compound; symmetry; theory; result
Ba2UOsO8; P-1; r²SCAN; "minimum osmium–oxygen bond distance d_min 1.78 Å; minimum uranium–oxygen bond distance d_min 1.91 Å; minimum barium–oxygen bond distance d_min 2.61 Å"
triclinic Ca6Mg5Al2Si11O36; #1; r²SCAN; "minimum silicon–oxygen bond distance d_min 1.59 Å; minimum aluminum–oxygen bond distance d_min 1.74 Å; minimum magnesium–oxygen bond distance d_min 2.04 Å; minimum calcium–oxygen bond distance d_min 2.31 Å"
hexagonal Ti10Si3As3; #189; r²SCAN; "nearest-neighbour Ti–Ti distance 2.53 Å; minimum titanium–silicon bond distance d_min 2.54 Å; minimum titanium–arsenic bond distance d_min 2.56 Å"
LaMg2H7; P41212; r²SCAN; "minimum magnesium–hydrogen bond distance d_min 1.91 Å; minimum lanthanum–hydrogen bond distance d_min 2.37 Å"
tetragonal Mg3ZrPt4; #123; r²SCAN; "minimum magnesium–platinum bond distance d_min 2.72 Å; minimum zirconium–platinum bond distance d_min 2.88 Å"
cubic Mg2NiPd; #225; r²SCAN; "minimum magnesium–nickel bond distance d_min 2.68 Å; minimum magnesium–palladium bond distance d_min 2.68 Å"
skutterudite EuRu4Sb12; -; r²SCAN; "minimum ruthenium–antimony bond distance d_min 2.63 Å; minimum europium–antimony bond distance d_min 3.52 Å"
cubic CaThRh4; #216; r²SCAN; "nearest-neighbour Rh–Rh distance 2.66 Å; minimum calcium–rhodium bond distance d_min 3.13 Å; minimum thorium–rhodium bond distance d_min 3.13 Å"
cubic YRh2Sn; #225; r²SCAN; "minimum rhodium–tin bond distance d_min 2.86 Å; minimum yttrium–rhodium bond distance d_min 2.86 Å"
tetragonal Ti4Ir5Ga; #123; r²SCAN; "minimum iridium–gallium bond distance d_min 2.64 Å; minimum titanium–iridium bond distance d_min 2.68 Å"
monoclinic Na2Tl3InBr6; #12; r2SCAN+rVV10; "minimum sodium–bromine bond distance d_min 2.93 Å; minimum thallium–bromine bond distance d_min 3.17 Å; minimum indium–bromine bond distance d_min 3.19 Å"
tetragonal AgGaSnTe4; #82; r2SCAN+rVV10; "minimum gallium–tellurium bond distance d_min 2.64 Å; minimum silver–tellurium bond distance d_min 2.78 Å; minimum tin–tellurium bond distance d_min 2.78 Å"
orthorhombic RbCuZrSe2S; #63; r²SCAN; "minimum copper–sulfur bond distance d_min 2.33 Å; minimum copper–selenium bond distance d_min 2.41 Å; minimum zirconium–sulfur bond distance d_min 2.62 Å; minimum rubidium–sulfur bond distance d_min 3.38 Å"
rhombohedral Sc3Ir4Sn; #166; r²SCAN; "minimum scandium–iridium bond distance d_min 2.76 Å; minimum iridium–tin bond distance d_min 2.80 Å"
orthorhombic Ni2Cu2Zn3; #65; r²SCAN; "nearest-neighbour Cu–Cu distance 2.38 Å; minimum copper–zinc bond distance d_min 2.50 Å; minimum nickel–copper bond distance d_min 2.53 Å; minimum nickel–zinc bond distance d_min 2.54 Å"
Ba4NiI3; P2/c; r2SCAN+rVV10; "minimum barium–nickel bond distance d_min 3.00 Å; minimum barium–iodine bond distance d_min 3.48 Å"
hexagonal Dy12Re5C15; #189; r²SCAN; "nearest-neighbour C–C distance 1.35 Å; minimum rhenium–carbon bond distance d_min 1.89 Å; minimum dysprosium–carbon bond distance d_min 2.34 Å"
Ba3Au4Al4; I-43m; r²SCAN; "minimum gold–aluminum bond distance d_min 2.59 Å; minimum barium–gold bond distance d_min 3.36 Å"
cubic Co10SnB3; #225; r²SCAN; "minimum cobalt–boron bond distance d_min 2.05 Å; minimum cobalt–tin bond distance d_min 2.45 Å"
CsMnSe2; C2/c; r2SCAN+rVV10; "minimum manganese–selenium bond distance d_min 2.39 Å; minimum cesium–selenium bond distance d_min 3.68 Å"
triclinic C26H30I6N4S2; #2; r2SCAN+rVV10; "minimum carbon–hydrogen bond distance d_min 1.08 Å; minimum carbon–nitrogen bond distance d_min 1.28 Å; nearest-neighbour C–C distance 1.39 Å; minimum carbon–sulfur bond distance d_min 1.71 Å; minimum hydrogen–iodine bond distance d_min 2.91 Å; nearest-neighbour I–I distance 2.93 Å"
tetragonal SmCo4B4; #86; r²SCAN; "nearest-neighbour B–B distance 1.78 Å; minimum cobalt–boron bond distance d_min 1.97 Å; minimum samarium–boron bond distance d_min 2.78 Å"
orthorhombic MoCrFe; #74; r²SCAN; "nearest-neighbour Cr–Cr distance 2.34 Å; nearest-neighbour Fe–Fe distance 2.36 Å; minimum molybdenum–iron bond distance d_min 2.76 Å"
MgScVO4; C2/m; r2SCAN+U; "minimum magnesium–oxygen bond distance d_min 1.97 Å; minimum vanadium–oxygen bond distance d_min 2.04 Å; minimum scandium–oxygen bond distance d_min 2.08 Å"